First-principles data

formula, space group, theory, inverse range of the screening [Å⁻¹]
ordered SrSe0.25S0.75, C2/m, a fit to the RPA's screening (on r2SCAN's bands), 1.23
Na8Ti8S31, P1, a fit to the RPA's screening (on r2SCAN's bands), 1.24